| Crystal | Symmetry | Method | Remark | Magnetic moment [μB per formula unit] |
|---|---|---|---|---|
| Ta2Co3Ir | R-3m | PBEsol+SOC | another spin order may be lower | 1.99 |
| CuLi₃F₆ | No. 146 | r²SCAN | the magnetic order is undecided | 2.0 |